Simulation summary

PdIrCa in Imma, on the lattice of CaIrNi
functional: PBEsol
D(E) averaged from about 0.2 eV below to about 0.2 eV above EF: 0.539 states/eV per atom